First-principles data

At the DFT (r2SCAN) level, AgMgPO$_{4}$ (space group P-1, No. 2) shows a bulk modulus B of 68 GPa.
According to DFT (r2SCAN), SrAg2F4 (space group C2/m) has a bulk modulus B of 20 GPa.
According to r²SCAN+rVV10, KTl$_{8}$YTe$_{6}$ (space group I4/m, No. 87) has a bulk modulus B of 24 GPa.
According to r²SCAN+rVV10, MnIn$_{15}$Te$_{7}$Se$_{16}$Br (space group Cm, No. 8) has a bulk modulus B of 18 GPa.
According to r²SCAN+rVV10, Sr$_{3}$P$_{4}$ (space group Fdd2, No. 43) has a bulk modulus B of 48 GPa.
According to DFT-PBEsol, Sc2ZrCu3 (space group P4/mmm) has a bulk modulus B of 106 GPa.
According to r²SCAN+rVV10, C14H6AgN7O3 (space group Cm) has a bulk modulus B of 15 GPa.
According to DFT (r2SCAN), ScFeCo$_{2}$Sb$_{2}$ (space group Pmn2$_{1}$, No. 31) has a bulk modulus B of 121 GPa.
According to DFT (r2SCAN), BaCaLaBiO$_{6}$ (space group P-1, No. 2) has a bulk modulus B of 116 GPa.
At the DFT (r2SCAN) level, HfNb$_{2}$B$_{4}$ (space group Immm, No. 71) shows a bulk modulus B of 268 GPa.
According to r²SCAN+rVV10, MgAl$_{2}$Se$_{4}$ (space group I-42m, No. 121) has a bulk modulus B of 43 GPa.
At the DFT (r2SCAN) level, Co$_{2}$FeTl (space group Cmcm, No. 63) shows a bulk modulus B of 105 GPa.
According to DFT (r2SCAN), MgTiRuRh (space group F-43m, No. 216) has a bulk modulus B of 180 GPa.
According to DFT (r2SCAN), ZrTi$_{4}$S$_{8}$ (space group R-3m, No. 166) has a bulk modulus B of 76 GPa.
At the DFT (r2SCAN) level, Sc2AlSi2 (space group Immm) shows a bulk modulus B of 106 GPa.
According to DFT (r2SCAN), SrAg$_{2}$F$_{11}$ (space group I4/mcm, No. 140) has a bulk modulus B of 46 GPa.